Within DFT-r2SCAN, Li3AuS2 (space group #72) is found to have a lattice vibrational free energy at 50 K of 43 meV atom⁻¹, a lattice vibrational free energy at 100 K of 40 meV atom⁻¹, a lattice vibrational free energy at 200 K of 26 meV atom⁻¹, a lattice vibrational free energy at 298 K of 2 meV atom⁻¹, a lattice vibrational free energy at 600 K of -113 meV atom⁻¹ and a lattice vibrational free energy at 1000 K of -323 meV atom⁻¹.